At the DFT-LDA level, Heusler Co2MnGa shows a cell volume V (16 atoms) of 174.2 Å³.
According to r2SCAN+rVV10, Nb2NiSe2S4 (C2/m, no. 12) has a unit-cell volume (18 atoms) of 356.9 Å³.
At the r2SCAN+U level, TiV3O9 (titanium vanadium oxide) (P21/c, no. 14) shows a cell volume V of 672.4 Å³ and a number of formula units Z of 4.
At the DFT (PBE) level, HfZrGe2O8 (I-4, no. 82) shows a volume of the unit cell of 256.8 Å³ and a number of atoms in the cell of 24.
According to DFT (PBEsol), monoclinic CaC2-II has a unit cell volume (Z = 4) of 186.2 Å³ and a volume per atom of 15.52 Å³.
At the DFT (PBEsol) level, Ba4Bi2O (barium bismuth oxide) (I4mm, no. 107) shows a cell volume V of 507.6 Å³ and a number of formula units Z of 2.
According to DFT (PBE), Zr2SnSiO8 (I-4m2, no. 119) has a unit cell volume of 298.0 Å³ and a number of formula units Z of 2.
At the DFT (PBEsol) level, SbGaAsN (I212121, no. 24) shows a unit cell volume (16 atoms) of 311.5 Å³.
According to r2SCAN+U+rVV10, Co2B6O9ClF2(NO3) (P3, no. 143) has a conventional cell volume (24 atoms) of 248.6 Å³.
According to r2SCAN meta-GGA, Sc2InN3 (scandium indium nitride) (P4/nmm, no. 129) has a unit-cell volume of 1110 Å³, a number of atoms in the cell of 72 and a volume per atom of 15.41 Å³.
At the r2SCAN meta-GGA level, intermetallic Mn5Fe2Co12 (R3, no. 146) shows a unit cell volume (hexagonal axes, 114 atoms) of 1321 Å³.
At the PET-OMat-S (machine-learned potential) level, intermetallic Gd2Pd2In (P4/mbm, no. 127) shows a volume of the unit cell of 230.2 Å³ and a number of atoms in the cell of 10.
According to r2SCAN meta-GGA, SbPbS2 (P63/mmc, no. 194) has a volume of the unit cell (8 atoms) of 219.5 Å³.
According to r2SCAN+U, MgFeGe2O6 (C2/c) has a unit cell volume of 448.0 Å³ and a number of atoms in the cell of 40.
At the DFT (PBE) level, Th5GeS4 (I4/mmm, no. 139) shows a conventional cell volume (20 atoms) of 487.2 Å³ and a volume per atom of 24.36 Å³.
At the HSE06+D3 level, AlOCl (Pmmn) shows a cell volume V of 86.70 Å³ and a number of atoms in the cell of 6.